crystal  symmetry  method  states at the Fermi level [per eV per atom]
Al4 In2 La3  C2/m, no. 12  DFT (r2SCAN)  0.50
Nb7O13  P-1  DFT (r2SCAN)  0.13
La2MgIr3Sb4  P-4m2  DFT (r2SCAN)  0.35
ZrNbW14  Cmmm  DFT (r2SCAN)  0.37
AgPd4Se8  F-43m  DFT (r2SCAN)  0.45
HfFeSi  Pnma  DFT (r2SCAN)  0.21
Ti2TaZn  P4/mmm  DFT (r2SCAN)  1.06
As3 Pd1 Sr2  Fmmm, no. 69  r²SCAN+rVV10  0.41
As2 Rh2 Sr1  P4/nmm, no. 129  DFT (r2SCAN)  0.51
Cr1 Cu4 Ni15  P4/mmm, no. 123  DFT (r2SCAN)  0.89
La12MgCo6  Im-3  DFT (r2SCAN)  0.87
Ba1 Ce1 O5 Ti2  P4/mmm, no. 123  r²SCAN+U  0.28
Hf3 Mn1 Se6  R-3, no. 148  DFT (r2SCAN)  0.30
Al5 La1 Zn7  Imm2, no. 44  DFT (r2SCAN)  0.33
Fe4 Pt5 W1  P4/mmm, no. 123  DFT (r2SCAN)  0.57
I1 K4 O6  R-3c, no. 167  DFT (r2SCAN)  0.52